Calculated properties

compound  space group  case  functional  remark  result  experiment
RbAgSrCl<sub>4</sub> (rubidium silver strontium chloride)  No. 11  -  r²SCAN + spin-orbit coupling  -  spin-orbit-induced spin splitting in the valence band 0.00 meV; spin-splitting parameter α of the valence band 0.00 eV Å; CB spin splitting 0.00 meV; spin-splitting coefficient α for conduction electrons 0.00 eV Å  -
Cl<sub>6</sub>GeTlTm  No. 149  -  r²SCAN+rVV10 shifted to the HSE06 gap  -  long-wavelength refractive index 1.92; high-frequency dielectric constant 3.68; RI at 589 nm 1.98; optical birefringence (λ → ∞) 0.030; 589 nm birefringence 0.035; V<sub>d</sub> 22  -
Ga<sub>2</sub>SeTe<sub>3</sub>Zn  No. 1  -  r²SCAN and r²SCAN+rVV10  -  maximum Pockels coefficient r<sub>max</sub> 6.42 pm/V; largest product of the cubed refractive index and the Pockels coefficient 164 pm/V; maximum n³r/ε with ε along the applied field 14.4 pm/V  -
V<sub>2</sub>Mo<sub>2</sub>O<sub>11</sub> (vanadium molybdenum oxide)  No. 166  -  HSE06 + spin-orbit coupling  -  S<sub>undoped</sub>(900 K) with DOS scattering -925 μV K⁻¹  -
RhCuSi  P4/nmm  -  DFT (r2SCAN)  -  product of resistivity and electron mean free path along the least favourable axis 32.3 ×10⁻¹⁶ Ω m²  -
BaPdHfSe<sub>3</sub> (barium palladium hafnium selenide)  No. 63  -  DFT (r2SCAN)  -  a-axis electron effective mass 0.23 m0; m<sub>e</sub>*[001] 1.1 m0; electron m* (∥ b) 6.6 m0  -
BaGaIrO<sub>6</sub> (barium gallium iridium oxide)  No. 149  -  DFT (r2SCAN)  -  upper limit of the phonon spectrum 747 cm-1  -
FeO<sub>13</sub>Te<sub>6</sub>  No. 2  -  r²SCAN+U  -  bulk modulus B<sub>0</sub> 46 GPa  -
YCuGa<sub>2</sub> intermetallic  No. 65  -  DFT (r2SCAN)  -  unscreened Drude plasma energy 5.52 eV; lowest bare plasma energy over all polarisations 5.01 eV; energy of the lowest-lying plasmon 14.08 eV; plasmonic figure of merit −ε′/ε″ at 633 nm 0.25; solar absorptance of an opaque sample 41 %; fraction of daylight transmitted by a 10-nm-thick film 39 %  -
SrAu<sub>2</sub>Bi<sub>4</sub> intermetallic  No. 65  -  r²SCAN+rVV10  -  volume-normalised absorption cross-section of a small spherical particle in water over 400–700 nm 19 μm²/μm³; volume-normalised absorption cross-section of a small spherical particle in water over 700–1350 nm 4.2 μm²/μm³  -
Al2Si2O7  C2/c  -  DFT (r2SCAN)  -  formation energy from the elements -3.15 eV/atom  Al2Si2O7 (phase not stated): formation enthalpy = -767.5 kcal/mol, or -3.026 eV/atom (298 K)
Sc5Bi2As  Pnma  -  DFT (r2SCAN)  -  magnetization 0.054 T; P(E<sub>F</sub>) -7 %  -
LiSrNp<sub>2</sub>O<sub>8</sub> (lithium strontium neptunium oxide)  No. 12  -  hybrid DFT (HSE06)  -  maximum absolute local magnetic moment on Np (atomic-sphere integration) 0.89 μ_B  -
As<sub>3</sub>Ge<sub>2</sub>Si  No. 12  V<sub>Si</sub>, optimal growth conditions for forming the defect  r²SCAN+rVV10 with HSE06 band edges  further charges may be stable  E<sub>form</sub> at the VBM (q = 0) 1.41 eV; E<sub>form</sub> at the VBM (q = -1) 1.97 eV; E<sub>form</sub> at the VBM (q = -2) 2.81 eV  -
Ba2CuCoN2  P42/mnm  -  DFT (r2SCAN)  -  formation energy from the elements -0.43 eV/atom  -
TiSn<sub>7</sub>O<sub>16</sub> (titanium tin oxide)  No. 71  mobile electrons  r²SCAN + spin-orbit coupling  -  300 K Seebeck coefficient when doped to 1e+18 carriers per cubic centimeter -327 μV K⁻¹; 300 K Seebeck coefficient when doped to 1e+19 carriers per cubic centimeter -146 μV K⁻¹; 300 K Seebeck coefficient when doped to 1e+20 carriers per cubic centimeter -45 μV K⁻¹; 300 K Seebeck coefficient when doped to 1e+21 carriers per cubic centimeter -23 μV K⁻¹  -